First-principles data

With r2SCAN+rVV10, we obtain for monoclinic C₁₉H₁₃N [C2/c, no. 15] an n-type DOS effective mass of 5.8 m_e, a Nc at room temperature of 3.5e+20 cm^-3, an energy separation between the two lowest conduction bands of 0.00 eV, a hole effective mass of 6.8 m_e, a hole density-of-states effective mass of 6.7 m_e and an effective density of states in the valence band at room temperature of 4.3e+20 cm^-3.
With r2SCAN+rVV10, we obtain for C19H13N3 [P-1] an n-type DOS effective mass of 9.2 m_e, a Nc at room temperature of 7e+20 cm^-3, an energy separation between the two lowest conduction bands of 0.09 eV, a hole effective mass of 7.2 m_e, a hole density-of-states effective mass of 6.7 m_e and an effective density of states in the valence band at room temperature of 4.4e+20 cm^-3.
With r2SCAN+rVV10, we obtain for C17H16N2O [P1] an n-type DOS effective mass of 3.3 m_e, a Nc at room temperature of 1.5e+20 cm^-3, an energy separation between the two lowest conduction bands of 0.08 eV, a hole effective mass of 5.0 m_e, a hole density-of-states effective mass of 6.5 m_e and an effective density of states in the valence band at room temperature of 4.2e+20 cm^-3.
With r2SCAN+U, we obtain for monoclinic mercury nickel plutonium oxide HgNiPuO₆ [C2/c, no. 15] an n-type DOS effective mass of 9.6 m_e, a Nc at room temperature of 7.4e+20 cm^-3, a ΔE to next CB (same spin) of 0.00 eV, a hole effective mass of 4.5 m_e, a hole density-of-states effective mass of 6.9 m_e and an effective density of states in the valence band at room temperature of 4.5e+20 cm^-3.
Calculations on GaAlO3 [Pna21] with r2SCAN meta-GGA yield an n-type DOS effective mass of 0.34 m_e, a Nc at room temperature of 4.9e+18 cm^-3, an energy separation between the two lowest conduction bands of 2.15 eV, a hole effective mass of 12 m_e, a hole density-of-states effective mass of 13 m_e and an effective density of states in the valence band at room temperature of 1.2e+21 cm^-3.
Calculations on C6H2Br2N2O [P212121] with r2SCAN+rVV10 yield an n-type DOS effective mass of 5.5 m_e, a Nc at room temperature of 3.3e+20 cm^-3, an energy separation between the two lowest conduction bands of 0.00 eV, a hole effective mass of 13 m_e, a hole density-of-states effective mass of 11 m_e and an effective density of states in the valence band at room temperature of 9.4e+20 cm^-3.
Calculations on moganite (SiO₂) with r2SCAN meta-GGA yield an n-type DOS effective mass of 0.50 m_e, a Nc at room temperature of 8.9e+18 cm^-3, an energy separation between the two lowest conduction bands of 2.88 eV, a hole effective mass of 5.6 m_e, a hole density-of-states effective mass of 8.4 m_e and an effective density of states in the valence band at room temperature of 6.1e+20 cm^-3.
Calculations on monoclinic Al₂Ge₂O₇ [P2₁/c, no. 14] with r2SCAN meta-GGA yield an n-type DOS effective mass of 0.40 m_e, a Nc at room temperature of 6.3e+18 cm^-3, an energy separation between the two lowest conduction bands of 1.81 eV, a hole effective mass of 2.5 m_e, a hole density-of-states effective mass of 6.4 m_e and an effective density of states in the valence band at room temperature of 4e+20 cm^-3.
Calculations on monoclinic Ba₆TeS₅ [C2/m, no. 12] with r2SCAN+rVV10 yield an n-type DOS effective mass of 1.1 m_e, a Nc at room temperature of 2.7e+19 cm^-3, an energy separation between the two lowest conduction bands of 0.47 eV, a hole effective mass of 1.1 m_e, a hole density-of-states effective mass of 1.7 m_e and an effective density of states in the valence band at room temperature of 5.7e+19 cm^-3.
Calculations on orthorhombic potassium sodium silver iodide KNaAg₂I₄ [I222, no. 23] with r2SCAN+rVV10 yield an n-type DOS effective mass of 0.59 m_e, a Nc at room temperature of 1.1e+19 cm^-3, an energy separation between the two lowest conduction bands of 1.48 eV, a hole effective mass of 0.56 m_e, a hole density-of-states effective mass of 0.59 m_e and an effective density of states in the valence band at room temperature of 1.1e+19 cm^-3.
Calculations on triclinic C₁₁H₉BrN₂O₂ [P1̄, no. 2] with r2SCAN+rVV10 yield an n-type DOS effective mass of 11 m_e, a Nc at room temperature of 9.4e+20 cm^-3, an energy separation between the two lowest conduction bands of 0.00 eV, a hole effective mass of 4.9 m_e, a hole density-of-states effective mass of 7.4 m_e and an effective density of states in the valence band at room temperature of 5.1e+20 cm^-3.
With r2SCAN meta-GGA, we obtain for monoclinic scandium selenide ScSe₂ [C2/m, no. 12] an n-type DOS effective mass of 1.6 m_e, a Nc at room temperature of 5.1e+19 cm^-3, an energy separation between the two lowest conduction bands of 0.28 eV, a hole effective mass of 0.92 m_e, a hole density-of-states effective mass of 3.0 m_e and an effective density of states in the valence band at room temperature of 1.3e+20 cm^-3.